DFT results

CHf4P4 (I4/mmm) | PET-OMat-S (machine-learned potential) | volume of the conventional unit cell: 426.5 Å³ | number of formula units Z: 2
iridium(IV) selenide (IrSe2) (Pnma) | r2SCAN | unit cell volume (24 atoms): 476.4 Å³
ordered W0.5Mo0.5Co (Cmmm) | PBEsol | unit cell volume (8 atoms): 100.9 Å³
face-centered cubic columbium | rev-vdW-DF2 | conventional cell volume (4 atoms): 74.35 Å³
Li3N5W3 (R3m) | r2SCAN | cell volume (hexagonal axes): 306.2 Å³ | number of formula units Z: 3
Al3Si2Tb2 (C2/m) | r2SCAN | unit cell volume (Z = 2): 267.1 Å³ | volume per atom: 19.08 Å³
AlLu3O (Pm-3m) | PBEsol | cell volume V: 94.26 Å³ | number of formula units Z: 1
W3Ni4 (I4/mmm) | PET-OMat-S (machine-learned potential) | conventional cell volume (14 atoms): 183.3 Å³
SnTe5Zn4 (Imm2) | HSE06 | cell volume: 635.9 Å³ | number of formula units Z: 2
Br3Cs2I3S (R3m) | PBEsol | unit cell volume (hexagonal axes): 981.9 Å³ | number of formula units Z: 3
Pb6S2Se3Te (Cm) | PBEsol | volume of the conventional unit cell: 677.5 Å³ | number of atoms in the cell: 24
ordered Ge0.75Si0.25 (P-4m2) | GFN1-xTB (tight binding) | volume of the unit cell (4 atoms): 94.89 Å³
Ca3GaIn2Zn9 (Fmm2) | PBEsol | unit cell volume (60 atoms): 1176 Å³
MoW2 (I4/mmm) | EAM (force field) | cell volume (Z = 2): 95.33 Å³ | volume per atom: 15.89 Å³
KAuI2 (I-42m) | r2SCAN+rVV10 | unit cell volume (16 atoms): 605.4 Å³
TiNbCN (R3m) | r2SCAN | cell volume V (hexagonal axes, Z = 3): 125.2 Å³